DFT results

DFT-r2SCAN gives Y4CoSe2S [P2/m] a hull distance of 55 meV/atom, a cohesive energy (E_coh) of 5.23 eV per atom, a density of states at the Fermi level of 0.23 per eV per atom, a bare Sommerfeld coefficient of 4.32 mJ/(mol K²) and a density of 5.39 g/cm3. DFT-r2SCAN gives SrIn2 [Imma, no. 74] a hull distance of 25 meV/atom, a cohesive energy (E_coh) of 2.79 eV per atom, a density of states at the Fermi level of 0.28 per eV per atom, a bare Sommerfeld coefficient of 2.01 mJ/(mol K²) and a density of 5.88 g/cm3. DFT-r2SCAN predicts that FeCo6Si3 [P21/m] has a hull distance of 75 meV/atom, a cohesive energy (E_coh) of 4.99 eV per atom, a density of states at the Fermi level of 0.22 per eV per atom, a bare Sommerfeld coefficient of 5.3 mJ/(mol K²) and a density of 7.67 g/cm3. DFT-r2SCAN predicts that NiRh3Zn4 [P4/mmm, no. 123] has a hull distance of 5 meV/atom, a cohesive energy (E_coh) of 3.76 eV per atom, a density of states at the Fermi level of 0.42 per eV per atom, a bare Sommerfeld coefficient of 7.92 mJ/(mol K²) and a density of 10.14 g/cm3.